Simulation summary

Crystal, Space group, Method, Magnetic moment [μB/formula unit]
Al10 Eu1 Fe2, Cmcm, PBE+U, 0.00